Hf₄CuGa₃ (Pmm2, No. 25) by r2SCAN => unit-cell volume (8 atoms) 145.3 Å³
NaLuSe₂ (R3̄m, No. 166) by r2SCAN50 => unit-cell volume (hexagonal axes) 293.6 Å³, number of formula units Z 3, volume per atom 24.46 Å³
Ni₉N (R3, No. 146) by r2SCAN => unit cell volume (hexagonal axes) 1220 Å³, number of formula units Z 12
NaLiZnO₂ (P3m1, No. 156) by MACE-MPA-0 (machine-learned potential) => unit cell volume 56.29 Å³, number of atoms in the cell 5